{"compound": "BiCa2Pt2", "space_group": "#15", "method": "r²SCAN", "energy above the convex hull [meV/atom]": 58, "cohesion energy [eV/atom]": 4.49, "density of states at the Fermi level [per eV per atom]": 0.40, "band value of the electronic specific heat coefficient [mJ/(mol K²)]": 4.75, "density ρ [g/cc]": 9.74, "spin-orbit-corrected formation energy per atom [eV/atom]": -0.876}
{"compound": "NiAlGe", "space_group": "F-43m", "method": "r²SCAN", "energy above the convex hull [meV/atom]": 30, "cohesion energy [eV/atom]": 4.46, "density of states at the Fermi level [per eV per atom]": 0.33, "band value of the electronic specific heat coefficient [mJ/(mol K²)]": 2.34, "density ρ [g/cc]": 6.02}
{"compound": "AsHfSi", "space_group": "#129", "method": "r²SCAN", "energy above the convex hull [meV/atom]": 21, "cohesion energy [eV/atom]": 5.38, "density of states at the Fermi level [per eV per atom]": 0.30, "band value of the electronic specific heat coefficient [mJ/(mol K²)]": 2.13, "density ρ [g/cc]": 8.82, "spin-orbit-corrected formation energy per atom [eV/atom]": -0.747}
{"compound": "GaRhV2", "space_group": "#123", "method": "r²SCAN", "energy above the convex hull [meV/atom]": 70, "cohesion energy [eV/atom]": 4.81, "density of states at the Fermi level [per eV per atom]": 1.12, "band value of the electronic specific heat coefficient [mJ/(mol K²)]": 10.52, "density ρ [g/cc]": 8.32}
{"compound": "BaZn3", "space_group": "#63", "method": "r²SCAN", "energy above the convex hull [meV/atom]": 18, "cohesion energy [eV/atom]": 1.84, "density of states at the Fermi level [per eV per atom]": 0.51, "band value of the electronic specific heat coefficient [mJ/(mol K²)]": 4.84, "density ρ [g/cc]": 5.81}
{"compound": "BaP2RhRu", "space_group": "#119", "method": "r²SCAN", "energy above the convex hull [meV/atom]": 0.0, "cohesion energy [eV/atom]": 5.24, "density of states at the Fermi level [per eV per atom]": 0.32, "band value of the electronic specific heat coefficient [mJ/(mol K²)]": 3.75, "density ρ [g/cc]": 6.72}
{"compound": "Pd4Si3Y2Zn", "space_group": "#115", "method": "r²SCAN", "energy above the convex hull [meV/atom]": 34, "cohesion energy [eV/atom]": 4.90, "density of states at the Fermi level [per eV per atom]": 0.46, "band value of the electronic specific heat coefficient [mJ/(mol K²)]": 10.8, "density ρ [g/cc]": 7.23}
{"compound": "Cu2MgSr", "space_group": "#166", "method": "r²SCAN", "energy above the convex hull [meV/atom]": 53, "cohesion energy [eV/atom]": 2.87, "density of states at the Fermi level [per eV per atom]": 0.47, "band value of the electronic specific heat coefficient [mJ/(mol K²)]": 4.44, "density ρ [g/cc]": 4.33}
{"compound": "Ag5ScZn2", "space_group": "#38", "method": "r²SCAN", "energy above the convex hull [meV/atom]": 119, "cohesion energy [eV/atom]": 2.71, "density of states at the Fermi level [per eV per atom]": 0.68, "band value of the electronic specific heat coefficient [mJ/(mol K²)]": 12.72, "density ρ [g/cc]": 8.67}
{"compound": "Ti3Pd6Sn", "space_group": "P-1", "method": "r²SCAN", "energy above the convex hull [meV/atom]": 77, "cohesion energy [eV/atom]": 4.76, "density of states at the Fermi level [per eV per atom]": 0.57, "band value of the electronic specific heat coefficient [mJ/(mol K²)]": 13.4, "density ρ [g/cc]": 9.54, "spin-orbit-corrected formation energy per atom [eV/atom]": -0.569}
{"compound": "CuOsZr3", "space_group": "#63", "method": "r²SCAN", "energy above the convex hull [meV/atom]": 14, "cohesion energy [eV/atom]": 6.13, "density of states at the Fermi level [per eV per atom]": 0.80, "band value of the electronic specific heat coefficient [mJ/(mol K²)]": 9.40, "density ρ [g/cc]": 9.43, "spin-orbit-corrected formation energy per atom [eV/atom]": -0.310}
{"compound": "La2Rh12Sb7", "space_group": "#147", "method": "r²SCAN", "energy above the convex hull [meV/atom]": 0.0, "cohesion energy [eV/atom]": 4.98, "density of states at the Fermi level [per eV per atom]": 0.76, "band value of the electronic specific heat coefficient [mJ/(mol K²)]": 37.8, "density ρ [g/cc]": 10.02, "spin-orbit-corrected formation energy per atom [eV/atom]": -0.638}
{"compound": "Nb8Ga", "space_group": "Fmmm", "method": "r²SCAN", "energy above the convex hull [meV/atom]": 67, "cohesion energy [eV/atom]": 6.09, "density of states at the Fermi level [per eV per atom]": 0.87, "band value of the electronic specific heat coefficient [mJ/(mol K²)]": 18.45, "density ρ [g/cc]": 8.46}
{"compound": "BaPtSn", "space_group": "#12", "method": "r²SCAN", "energy above the convex hull [meV/atom]": 62, "cohesion energy [eV/atom]": 4.56, "density of states at the Fermi level [per eV per atom]": 0.44, "band value of the electronic specific heat coefficient [mJ/(mol K²)]": 3.09, "density ρ [g/cc]": 8.51, "spin-orbit-corrected formation energy per atom [eV/atom]": -0.875}
{"compound": "CuFeSn4", "space_group": "#140", "method": "r²SCAN", "energy above the convex hull [meV/atom]": 185, "cohesion energy [eV/atom]": 3.42, "density of states at the Fermi level [per eV per atom]": 0.29, "band value of the electronic specific heat coefficient [mJ/(mol K²)]": 4.20, "density ρ [g/cc]": 8.16, "spin-orbit-corrected formation energy per atom [eV/atom]": 0.189}
{"compound": "NbMoCo6", "space_group": "Pmm2", "method": "r²SCAN", "energy above the convex hull [meV/atom]": 84, "cohesion energy [eV/atom]": 5.01, "density of states at the Fermi level [per eV per atom]": 0.56, "band value of the electronic specific heat coefficient [mJ/(mol K²)]": 10.56, "density ρ [g/cc]": 9.27}
{"compound": "CCr6N", "space_group": "#2", "method": "r²SCAN", "energy above the convex hull [meV/atom]": 151, "cohesion energy [eV/atom]": 4.23, "density of states at the Fermi level [per eV per atom]": 0.26, "band value of the electronic specific heat coefficient [mJ/(mol K²)]": 4.88, "density ρ [g/cc]": 6.23}
{"compound": "MgY3Zn", "space_group": "#63", "method": "r²SCAN", "energy above the convex hull [meV/atom]": 54, "cohesion energy [eV/atom]": 3.26, "density of states at the Fermi level [per eV per atom]": 0.96, "band value of the electronic specific heat coefficient [mJ/(mol K²)]": 11.35, "density ρ [g/cc]": 4.42}
{"compound": "Ba3Ag", "space_group": "Immm", "method": "r²SCAN", "energy above the convex hull [meV/atom]": 43, "cohesion energy [eV/atom]": 2.34, "density of states at the Fermi level [per eV per atom]": 0.82, "band value of the electronic specific heat coefficient [mJ/(mol K²)]": 7.76, "density ρ [g/cc]": 4.40}
{"compound": "Y2Fe3Sn5", "space_group": "C2/m", "method": "r²SCAN", "energy above the convex hull [meV/atom]": 213, "cohesion energy [eV/atom]": 4.02, "density of states at the Fermi level [per eV per atom]": 0.42, "band value of the electronic specific heat coefficient [mJ/(mol K²)]": 10.0, "density ρ [g/cc]": 7.38, "spin-orbit-corrected formation energy per atom [eV/atom]": -0.171}
{"compound": "Ir2La3", "space_group": "#148", "method": "r²SCAN", "energy above the convex hull [meV/atom]": 10, "cohesion energy [eV/atom]": 5.94, "density of states at the Fermi level [per eV per atom]": 0.80, "band value of the electronic specific heat coefficient [mJ/(mol K²)]": 9.35, "density ρ [g/cc]": 9.97, "spin-orbit-corrected formation energy per atom [eV/atom]": -0.709}
{"compound": "BaSrAu3", "space_group": "Cmcm", "method": "r²SCAN", "energy above the convex hull [meV/atom]": 6, "cohesion energy [eV/atom]": 3.64, "density of states at the Fermi level [per eV per atom]": 0.41, "band value of the electronic specific heat coefficient [mJ/(mol K²)]": 4.85, "density ρ [g/cc]": 9.35, "spin-orbit-corrected formation energy per atom [eV/atom]": -0.804}
{"compound": "Co2PtTe4", "space_group": "#227", "method": "r²SCAN", "energy above the convex hull [meV/atom]": 62, "cohesion energy [eV/atom]": 3.66, "density of states at the Fermi level [per eV per atom]": 0.32, "band value of the electronic specific heat coefficient [mJ/(mol K²)]": 5.25, "density ρ [g/cc]": 8.81, "spin-orbit-corrected formation energy per atom [eV/atom]": -0.181}
{"compound": "CoFeSn2", "space_group": "#10", "method": "r²SCAN", "energy above the convex hull [meV/atom]": 178, "cohesion energy [eV/atom]": 3.91, "density of states at the Fermi level [per eV per atom]": 0.38, "band value of the electronic specific heat coefficient [mJ/(mol K²)]": 3.52, "density ρ [g/cc]": 8.26, "spin-orbit-corrected formation energy per atom [eV/atom]": 0.070}